Calculated properties

Compound, Symmetry, Functional, Result
AlTe, Fm-3m, MS-PBEl, cell volume (8 atoms) 196.6 Å³; volume per atom 24.57 Å³
NbTa2Sc3C6, C2/m, SevenNet-l3i5 (machine-learned potential), unit cell volume 285.2 Å³; number of atoms in the cell 24; volume per atom 11.88 Å³
CaIrO3-type aluminum oxide, Cmcm, HSE06, unit-cell volume (20 atoms) 162.7 Å³
LiAg23P8O32, I-4, r2SCANh, volume of the conventional unit cell (Z = 2) 1720 Å³; volume per atom 13.44 Å³
NbZr5C5, C2/m, PET-OMAD-S (machine-learned potential), unit cell volume (Z = 2) 296.6 Å³; volume per atom 13.48 Å³
copper (Cu), Fm-3m, GGA-PBE, unit cell volume 47.40 Å³; number of atoms in the cell 4; volume per atom 11.85 Å³
Cu3VO3Te, R3m, PET-OMAD-S (machine-learned potential), "volume of the conventional unit cell (hexagonal axes, Z = 3) 384.4 Å³"
AlNbHf2, P4/mmm, r²SCAN, volume of the unit cell (Z = 1) 77.13 Å³